Calculated properties

HgZnS2 (space group Cm), holes / HSE06 with spin–orbit coupling / maximum PF/τ at 300 K with a Seebeck coefficient of at least 100 μV/K in magnitude 7.5 ×10¹⁰ W/(m K² s)